Calculated properties

When Be₆CdHgS₈ (space group F-43m) is calculated with MACE-MPA-0 (machine-learned potential), the cell volume (64 atoms) is 1094 Å³ and the volume per atom is 17.09 Å³.
We ran r2SCAN+rVV10 on Hf₄TaNbSe₆Te₆ (space group P1) and found that its unit cell volume is 487.6 Å³ and its number of formula units Z is 1.
We ran r2SCAN meta-GGA on Cs₄(CN)Br₃ (space group R3m) and found that its cell volume (hexagonal axes, Z = 3) is 966.1 Å³.
When Ga₄Se₃S (space group P3m1) is calculated with DFT-LDA, the cell volume is 183.3 Å³, the number of formula units Z is 1 and the volume per atom is 22.92 Å³.